First-principles data

Compound & System & Method & Remark & Seebeck coefficient at 300 K (doping 1e+18 per cm³) [μV/K] & Seebeck coefficient at 300 K (doping 1e+19 per cm³) [μV/K] & Seebeck coefficient at 300 K (doping 1e+20 per cm³) [μV/K] & Seebeck coefficient at 300 K (doping 1e+21 per cm³) [μV/K] \\
\hline
ruarsite (RuAsS) & negative charge carriers (e⁻) & r²SCAN + spin-orbit coupling & The undoped crystal's own electrons and holes change the coefficient by 10 μV/K or more up to 10¹⁹ per cm³ at 900 K, and the second set's often at heavier doping and lower temperature too. Those values hang on the gap, and on giving electrons and holes the same relaxation time. r2SCAN usually makes a gap too narrow. HSE06 gives these bands a gap of 1.51 eV & -569 & -372 & -187 & -83 \\